## amorphous Si60Y40 oxide
r2SCAN+rVV10 results
remark: a learned potential made the glass; this method failed its lab check; its conductivities tend to be low
Allen-Feldman thermal conductivity at 100 K: 0.396 W/mK
Allen-Feldman thermal conductivity at 150 K: 0.530 W/mK
Allen-Feldman thermal conductivity at 200 K: 0.619 W/mK
Allen-Feldman thermal conductivity at 250 K: 0.683 W/mK
Allen-Feldman thermal conductivity at 400 K: 0.794 W/mK
Allen-Feldman thermal conductivity at 500 K: 0.833 W/mK

## trigonal Mo7ScZn24O40 (P3), no spin
r2SCAN meta-GGA results
enthalpy of formation: -1.82 eV per atom